DFT results

rock-salt LaSb (Fm-3m)
functional: r2SCAN + spin-orbit coupling
remark: The undoped crystal's own electrons and holes change the coefficient by 10 μV/K or more up to 10²⁰ per cm³ at 300 K, up to 10²⁰ at 600 K and up to 10²⁰ at 900 K, and the second set's often at heavier doping and lower temperature too. Those values, of which some even have their sign reversed, hang on the overlap, and on giving electrons and holes the same relaxation time. r2SCAN can close a real gap. HSE06 gives these bands no gap
σ/τ at zero doping and T = 300 K: 29 ×10¹⁸ per Ω m s
σ/τ at zero doping and T = 600 K: 31 ×10¹⁸ per Ω m s
σ/τ at zero doping and T = 900 K: 35 ×10¹⁸ per Ω m s

ordered Ge<sub>0.125</sub>Si<sub>0.875</sub> (P-43m, no. 215)
functional: HSE06 + spin-orbit coupling
σ/τ at zero doping and T = 600 K: 0.00055 ×10¹⁸ per Ω m s
σ/τ at zero doping and T = 900 K: 0.025 ×10¹⁸ per Ω m s